DFT results

With r2SCAN+rVV10, we obtain for triclinic MgAl2Te2Se2 in P1, no. 1 (at a temperature of 300 K) a median MFP of heat-carrying phonons of 85 nm, a v_median of heat-carrying phonons of 2.0 km s⁻¹ and a median heat-carrier lifetime of 38 ps.

With r2SCAN meta-GGA, we obtain for monoclinic MgZr4O9 in C2/m, no. 12 (at a temperature of 600 K) a median MFP of heat-carrying phonons of 9.3 nm, a v_median of heat-carrying phonons of 3.6 km s⁻¹ and a median heat-carrier lifetime of 2.5 ps.

Calculations on monoclinic SrLaMgRuO6 in Pc, no. 7 (at a temperature of 300 K) with r2SCAN meta-GGA yield a median MFP of heat-carrying phonons of 55 nm, a v_median of heat-carrying phonons of 3.2 km s⁻¹ and a median heat-carrier lifetime of 13 ps.

With r2SCAN+rVV10, we obtain for 1T-HfSe2 in P-3m1 (at 300 K) a median MFP of heat-carrying phonons of 70 nm, a v_median of heat-carrying phonons of 2.5 km s⁻¹ and a median heat-carrier lifetime of 23 ps.

Calculations on LaFeAsO in P4/nmm (at 600 K) with r2SCAN meta-GGA yield a median MFP of heat-carrying phonons of 19 nm, a v_median of heat-carrying phonons of 2.4 km s⁻¹ and a median heat-carrier lifetime of 8.1 ps.

With r2SCAN+rVV10, we obtain for orthorhombic ZrGeSe3S in Cmc21, no. 36 (at a temperature of 300 K) a median MFP of heat-carrying phonons of 50 nm, a v_median of heat-carrying phonons of 2.1 km s⁻¹ and a median heat-carrier lifetime of 22 ps.

Calculations on hexagonal Dy3CuGeS7 in P63, no. 173 (at a temperature of 300 K) with r2SCAN meta-GGA yield a median MFP of heat-carrying phonons of 40 nm, a v_median of heat-carrying phonons of 2.3 km s⁻¹ and a median heat-carrier lifetime of 15 ps.

Calculations on CuAu-ordered Ga2SbAs in P-4m2 (at 600 K) with r2SCAN+rVV10 yield a median MFP of heat-carrying phonons of 92 nm, a v_median of heat-carrying phonons of 2.4 km s⁻¹ and a median heat-carrier lifetime of 39 ps.

With r2SCAN meta-GGA, we obtain for Al2SnO4 in Ama2 (at 600 K) a median MFP of heat-carrying phonons of 9.2 nm, a v_median of heat-carrying phonons of 2.7 km s⁻¹ and a median heat-carrier lifetime of 3.6 ps.

Calculations on half-Heusler CePdBi (at a temperature of 300 K) with r2SCAN+rVV10 yield a median MFP of heat-carrying phonons of 22 nm, a v_median of heat-carrying phonons of 1.8 km s⁻¹ and a median heat-carrier lifetime of 11 ps.

Calculations on tetragonal BYF (BaY2F8) in P4/mmm, no. 123 (at a temperature of 300 K) with r2SCAN meta-GGA yield a median MFP of heat-carrying phonons of 17 nm, a v_median of heat-carrying phonons of 2.7 km s⁻¹ and a median heat-carrier lifetime of 7.3 ps.

With r2SCAN+rVV10, we obtain for rhombohedral MnInGaS4 in R3m, no. 160 (at a temperature of 300 K) a median MFP of heat-carrying phonons of 34 nm, a v_median of heat-carrying phonons of 2.1 km s⁻¹ and a median heat-carrier lifetime of 15 ps.